{"formula": "Zn₃V₉O₁₆", "sg": "C2", "xc": "r2SCAN+U", "atomic volume [Å^3/atom]": 10.7}
{"formula": "La₂PdPtGe₄", "sg": "Amm2", "xc": "r2SCAN", "worst-axis ρ0λ [×10⁻¹⁶ Ω m²]": 41.8}
{"formula": "Bi₂NiTiO₆", "sg": "R3", "xc": "r2SCAN+U", "hull distance [meV atom⁻¹]": 27, "calculated density [g/cm3]": 8.26, "ΔHf (incl. SOC) [eV per atom]": -1.824}
{"formula": "Ta2W2Ru", "sg": "I4/mmm", "xc": "r2SCAN", "ε″ (interband, 0.5 eV)": 77, "ε″ (interband, 0.75 eV)": 46, "ε″ (interband, 1 eV)": 28, "ε″ (interband, 1.25 eV)": 34, "ε″ (interband, 1.5 eV)": 34, "ε″ (interband, 2 eV)": 30}
{"formula": "FeAl₂TeO₈", "sg": "Cmmm", "xc": "r2SCAN+U", "u_rms(Fe) along a at 298 K [Å]": 0.048, "rms vibrational amplitude of Fe in the b direction at 298 K [Å]": 0.049, "298 K rms displacement ⟨u_c²⟩^(1/2) of iron atoms [Å]": 0.042, "u_rms(Al) along a at 298 K [Å]": 0.055, "rms vibrational amplitude of Al in the b direction at 298 K [Å]": 0.063, "298 K rms displacement ⟨u_c²⟩^(1/2) of aluminum atoms [Å]": 0.051}
{"formula": "KBrF", "sg": "I4/mmm", "xc": "r2SCAN+rVV10", "density-of-states mass of conduction electrons [m₀]": 1.5, "CB effective density of states at room temperature [per cm³]": 4.7e+19, "energy separation between the two lowest conduction bands [eV]": 3.03, "hole effective mass mh* [m₀]": 1.7, "hole density-of-states effective mass [m₀]": 6.5, "effective DOS Nv (T = 300 K) [per cm³]": 4.2e+20}
{"formula": "Ni₂SnSb", "sg": "P6̄m2", "xc": "BLYP", "atomic volume [Å^3/atom]": 18.7}
{"formula": "V₅Cr₄Ir", "sg": "P4/mmm", "xc": "r2SCAN", "C11 [GPa]": 306, "C12 [GPa]": 70.7, "C13 [GPa]": 71.7, "C33 [GPa]": 310, "C44 [GPa]": 53.1, "C66 [GPa]": 64.6}
{"formula": "Ni2Ge", "sg": "Pnma", "case": "Ge 3d core level, reference: germanium, in space group 227", "xc": "r2SCAN", "binding energy EB (EF = 0) [eV]": 29.05, "core-level shift (CLS) [eV]": -0.31, "initial-state term of the binding energy shift ΔEB [eV]": 0.03, "final-state relaxation component of ΔBE [eV]": -0.34}
{"formula": "Fe6SnPb5", "sg": "Imm2", "xc": "SevenNet-l3i5 (machine-learned potential)", "G_VRH [GPa]": 33.80, "Hill-averaged Young's modulus [GPa]": 89.60, "ω_max(Γ) of the simulation cell [cm⁻¹]": 208.5, "FeSn–FePb mixing energy (P6/mmm endmembers as reference) [meV atom⁻¹]": -10.22, "Poisson's ratio νH in the Hill approximation": 0.325, "longitudinal sound speed in the polycrystalline material [km s⁻¹]": 3.547}
{"formula": "Sc6Sb3As2Te", "sg": "C2/m", "xc": "r2SCAN", "ε″ (interband, 0.5 eV)": 2.2, "ε″ (interband, 0.75 eV)": 6.3, "ε″ (interband, 1 eV)": 10, "ε″ (interband, 1.25 eV)": 12, "ε″ (interband, 1.5 eV)": 12, "ε″ (interband, 2 eV)": 12}
{"formula": "DyRh₂B₂C", "sg": "I4/mmm", "xc": "r2SCAN", "incompressibility [GPa]": 216}
{"formula": "V₂Si₂O₇", "sg": "P1̄", "xc": "HSE06", "theoretical band gap [eV]": 3.24}
{"formula": "Ti₂Pt₂PbSi", "sg": "R3m", "xc": "PBEsol", "lowest zone-center optical phonon frequency (negative if imaginary) [cm⁻¹]": 77.06}
{"formula": "vaterite calcium carbonate (Ama2 model)", "experimental value": "CaCO3 (calcite, R-3c): refractive index 1.682 (single crystal, at 400 nm, in the basal plane, 293 K, relative to air), refractive index 1.4864 (single crystal, along c, extraordinary ray)", "xc": "r2SCAN shifted to the HSE06 gap", "real part of the refractive index for E ∥ a at 589 nm": 1.70, "nb(589 nm)": 1.53, "refractive index for 589 nm light polarised parallel to the c-axis": 1.67}
{"formula": "LaPtCuSn₂", "sg": "P4/nmm", "xc": "r2SCAN", "reflectance at 450 nm [%]": 45, "reflectance at 550 nm [%]": 49, "reflectance at 633 nm [%]": 49, "reflectance at 650 nm [%]": 49}
{"formula": "C₁₂H₈N₂O₇S", "sg": "Cc", "xc": "r2SCAN+rVV10", "theoretical band gap [eV]": 2.89}
{"formula": "SmIrSi₃", "sg": "I4mm", "xc": "HSE06", "intrinsic σ/τ at room temperature [×10¹⁸ per Ω m s]": 390, "intrinsic σ/τ at 600 K [×10¹⁸ per Ω m s]": 390, "intrinsic σ/τ at 900 K [×10¹⁸ per Ω m s]": 390}
{"formula": "Pd4Be3P", "sg": "P4/mmm", "xc": "r2SCAN", "heat of formation [eV per atom]": -0.51}
{"formula": "WSi", "sg": "P2₁3", "case": "+3% uniaxial strain along [111]", "xc": "PET-MAD-S 1.6 (machine-learned potential)", "elastic strain energy [meV atom⁻¹]": 12.98, "tension-positive uniaxial stress [GPa]": 9.985}
{"formula": "NaLi2Y2Zr4N8", "sg": "P3m1", "xc": "PBEsol", "elastic shear modulus [GPa]": 96, "E [GPa]": 236}
{"formula": "Hf₅Si₃(101̄0) (P6₃/mcm) on Pt₃Si(101̄) (C2/m)", "xc": "r2SCAN+rVV10", "work of separation (WoS) [J m-2]": 4.94, "minimum atom–atom distance between film and substrate [Å]": 2.34, "Φ(film) − Φ(substrate) [eV]": -1.56}
{"formula": "C₁₀H₂₄Cl₄CuN₄S₂", "sg": "P1̄", "xc": "r2SCAN+rVV10", "absolute value of the nuclear quadrupole coupling constant of sulfur [MHz]": 35.5, "highest S NQR frequency [MHz]": 20.3}
{"formula": "Mn2CoGe", "sg": "F-43m", "case": "+3% shear strain between [110] and [001]", "xc": "LDA", "remark": "doubtful", "theoretical band gap [eV]": 0.00}
{"formula": "La₃Ir₄Zn₇", "sg": "C2/m", "xc": "r2SCAN", "free-carrier plasma energy without interband screening [eV]": 3.19, "minimum unscreened plasma energy over polarizations [eV]": 2.32, "lowest plasmon frequency [eV]": 13.67, "plasmonic FOM (−Re ε/Im ε) at 633 nm": 0.07, "opaque-surface solar absorptance α_sol [%]": 39, "fraction of daylight transmitted by a 10-nm-thick film [%]": 20}
{"formula": "TiMo2Te6", "sg": "C2/m", "xc": "r2SCAN+rVV10", "Vzz(Ti) [×10²¹ V/m²]": -2.77, "η of the EFG at Ti": 0.58, "absolute value of the nuclear quadrupole coupling constant of titanium [MHz]": 16.6, "highest Ti NQR frequency [MHz]": 3.42, "Vzz(Mo) [×10²¹ V/m²]": -8.33, "η of the EFG at Mo": 0.35}
{"formula": "Sr₂CaP₂", "sg": "Cmc2₁", "case": "negative charge carriers (e⁻)", "xc": "r2SCAN+SOC", "thermoelectric power (TEP) at 600 K with doping of 1e+18 per cubic centimetre [uV/K]": -511, "thermoelectric power (TEP) at 600 K with doping of 1e+19 per cubic centimetre [uV/K]": -316, "thermoelectric power (TEP) at 600 K with doping of 1e+20 per cubic centimetre [uV/K]": -150, "thermoelectric power (TEP) at 600 K with doping of 1e+21 per cubic centimetre [uV/K]": -79}
{"formula": "SrF₂(111) (Fm3̄m) on Cs₂P₃(111) (Fmmm)", "xc": "r2SCAN+rVV10", "work of separation (WoS) [J m-2]": 0.25, "minimum atom–atom distance between film and substrate [Å]": 3.00, "interfacial dipole [eV]": 0.39}
{"formula": "C13H10BrNO", "sg": "P21", "xc": "r2SCAN+rVV10", "theoretical band gap [eV]": 2.37}
{"formula": "SrN₂O₆(100) (Pa3̄) on ZnO(112̄0) (P6₃mc)", "xc": "r2SCAN+rVV10", "work of separation (WoS) [J m-2]": 0.524, "minimum atom–atom distance between film and substrate [Å]": 2.18, "interfacial dipole [eV]": 0.411}
{"formula": "Ga₄SiO₈", "sg": "C2/m", "case": "Ga-site Mn (Mn_{Ga}), site 4i at 0.46 0 0.28", "xc": "r2SCAN with HSE06 band edges", "remark": "further charges may be stable", "(-1/0) thermodynamic transition level above the valence band edge [eV]": 2.88, "(-1/0) thermodynamic transition level below the conduction band edge [eV]": 1.71}
{"formula": "CaWSe₄", "sg": "I4₁/a", "xc": "PET-MAD-S 1.6 (machine-learned potential)", "G_VRH [GPa]": 13.99, "Hill-averaged Young's modulus [GPa]": 37.38, "C11 [GPa]": 66.13, "C12 [GPa]": 28.90, "C13 [GPa]": 27.69, "C33 [GPa]": 46.52}